rhombohedral Pb5Ti6O15(SeO3)2 [R-3m, #166]; r²SCAN; unit cell volume (hexagonal axes) 1327 Å³; number of atoms in the cell 102
Ba4GeNI [I4mm]; r²SCAN; unit cell volume 501.8 Å³; number of formula units Z 2
monoclinic NbWGeSi3 [Cm, #8]; GGA-PBEsol; unit cell volume 170.9 Å³; number of atoms in the cell 12; volume per atom 14.24 Å³
trigonal VTi2Si3C6 [P3m1, #156]; PET-OMat-S (machine-learned potential); unit cell volume 139.7 Å³; number of atoms in the cell 12
monoclinic Ag2ZnSiS2Te2 [C2, #5]; r²SCAN; volume of the unit cell 806.8 Å³; number of formula units Z 4
orthorhombic YIn2AlN4 [Pmm2, #25]; PET-OMAD-S (machine-learned potential); volume of the unit cell 116.6 Å³; number of formula units Z 1
tetragonal Mn4Fe3CuAs4 [P4/nmm, #129]; r²SCAN; cell volume 352.6 Å³; number of formula units Z 2; volume per atom 14.69 Å³
tetragonal BaPbTi2O6 [P4/mmm, #123]; GGA-PBEsol; unit cell volume (10 atoms) 123.2 Å³